Compound & Space group & Theory & Result \\
\hline
Al$_4$SiO$_8$ & C2/m & DFT (PBEsol) & unit cell volume 249.1 Å³; number of atoms in the cell 26 \\
AgGaTeSe & Pmm2 & r2SCAN meta-GGA & conventional cell volume (4 atoms) 110.9 Å³ \\
silica (SiO$_2$) & P2$_1$3 & DFT (PBE) & volume of the conventional unit cell (Z = 8) 378.9 Å³ \\
V-Ag compound V$_2$Ag & Fmmm & PET-MAD-S 1.6 (machine-learned potential) & volume of the unit cell 176.5 Å³; number of formula units Z 4; volume per atom 14.71 Å³ \\